Calculated properties

compound	space group	case	functional	median lifetime (heat carriers along the best direction) [ps]
Ba3CoC3N3	No. 176	for T = 300 K	DFT (r2SCAN)	12